First-principles data

* BaSr2Ag9 (R-3m): DFT-r2SCAN computed E_gap 0.00 eV
* Na5TiCl8 (Cmmm): DFT-HSE06 computed E_gap 2.85 eV
* Al2Te2IBr (Cm): r2SCAN+rVV10 computed E_gap 2.20 eV
* CoSiTe3 (R-3), no spin: r2SCAN+rVV10 computed E_gap 0.47 eV
* Na5CaH7 (Cmcm): DFT-r2SCAN computed E_gap 3.58 eV
* L12 Ni3Co (Pm-3m), +2.4% biaxial strain in the (001) plane, other dimensions held: DFT-PBEsol computed E_gap 0.00 eV
* Li2H2Te (Immm): DFT-HSE06 computed E_gap 3.76 eV
* rhombohedral antimony(III) selenide: DFT-HSE06 computed E_gap 0.32 eV; vs experiment: Sb2Se3 (Pnma): band gap = 1.2 eV (300 K)
* Zn3GeAs2S2 (P-4m2): an optimally tuned hybrid with spin-orbit coupling computed E_gap 1.21 eV
* MgZrZn11 (C2/m): DFT-r2SCAN computed E_gap 0.00 eV
* YInSe2 (R-3m): M06-SX computed E_gap 1.17 eV
* AlBN2 (P3m1), +0.5% biaxial strain in the (0001) plane: DFT-PBEsol computed E_gap 4.10 eV
* C6H4FNO (P21): rVV10 computed E_gap 0.49 eV
* Tl3Sm2HoTe6 (C2/m): DFT-HSE06 (remark: 4f levels left out) computed E_gap 0.93 eV
* Rb3Ac2PuSe6 (C2/m): DFT-HSE06 computed E_gap 2.68 eV
* ordered BaSe0.25Te0.75 (Cmmm), -1.6% biaxial strain in the (001) plane: DFT-PBEsol computed E_gap 1.42 eV